We ran PBEsol+DMFT on NbO₆Sr₂Zr (I4/m) and found that its γel is 10.15 mJ/(mol K²).

We ran PBEsol+DMFT on AgNi₃Pd (C2/c) and found that its γel is 132.55 mJ/(mol K²).